| Crystal | Space group | Method | Remark | E_f [eV per atom] | observed |
|---|---|---|---|---|---|
| rhombohedral Cs₃F₆Sb | R3 | PBEsol | - | -2.62 | - |
| monoclinic Li₂MnO₈P₂V | P2₁/m | r2SCAN+U | - | -2.53 | - |
| trigonal Pb₃Si₂Sn₃ | P3m1 | optB88-vdW | - | 0.30 | - |
| C15 YFe2 | Fd-3m | HSE06 | - | 0.11 | - |
| orthorhombic TaW₃ | Immm | r2SCAN | - | -0.09 | - |
| Heusler GeMnRh₂ | Fm3̄m | BEEF-vdW, with its ensemble's spread | - | -0.47 | - |
| orthorhombic bismuth trifluoride | Imm2 | r2SCAN+rVV10 | - | -2.62 | BiF3 (phase not stated): formation enthalpy -2.356 eV/atom (298.15 K) |
| triclinic CrO₃V | P1 | r2SCAN+U | - | -2.44 | - |
| monoclinic C₁₂H₉ClN₄Pt | C2/c | r2SCAN+rVV10 | - | 0.03 | - |
| hexagonal AgAsCa | P6̄2m | r2SCAN | - | -0.90 | - |
| monoclinic ordered Ba₀.₂Ca₀.₈Te | C2/m | r2SCAN+rVV10 | - | -1.94 | - |
| monoclinic Ac₂Cs₃O₆Pr | C2/m | r2SCAN | - | -2.72 | - |
| monoclinic Ga₂InMoO₆ | C2/c | r2SCAN+U | - | -2.04 | - |
| monoclinic C₃Sn₇ | Cm | PBEsol | - | 0.57 | - |
| orthorhombic La₂OS₂ | Pnma | r2SCAN | - | -2.99 | - |
| monoclinic BeSSeTeZn₂ | C2 | r2SCAN+D3(BJ) | doubtful: it includes the strain energy of another functional's geometry | -0.75 | - |
| tetragonal Au₂NSr₄ | I4/mmm | HSE06 | doubtful: it includes the strain energy of another functional's geometry | -0.56 | - |
| orthorhombic ordered Zn₇In₀.₅Ga₁.₅O₁₀ | Cmc2₁ | r2SCAN | - | -1.72 | - |
| monoclinic AtIPb | Cm | rVV10 | - | -0.84 | - |
| rhombohedral SSb₄Te₂ | R3̄m | rev-vdW-DF2 | - | -0.12 | - |
| Ta3Pd | Cmmm | PBEsol | - | -0.17 | - |
| Fe5Pt | Cmmm | HSE06 | - | -0.25 | - |
| orthorhombic AsPRu | Pmn2₁ | r2SCAN | - | -0.56 | - |
| orthorhombic AlAsGa₂P₂ | Imm2 | AM05 | doubtful: it includes the strain energy of another functional's geometry | -0.41 | - |